Fe$_{2}$TiGa (space group Fm$\bar{3}$m, #225)
functional: r²SCAN, with independent particles
film's extinction coefficient k at 365 nm: 2.95
film's refractive index n at 365 nm: 2.66

Nd3Rh7Sb4 (space group C2/m)
functional: r²SCAN, with independent particles
film's extinction coefficient k at 365 nm: 2.33
film's refractive index n at 365 nm: 2.36

Ir2TiAl (space group I4/mmm)
functional: r²SCAN, with independent particles
film's extinction coefficient k at 365 nm: 2.80
film's refractive index n at 365 nm: 4.22

Sc$_{3}$Ru$_{2}$Ge$_{3}$ (space group Cmcm, #63)
functional: r²SCAN, with independent particles
film's extinction coefficient k at 365 nm: 2.59
film's refractive index n at 365 nm: 2.85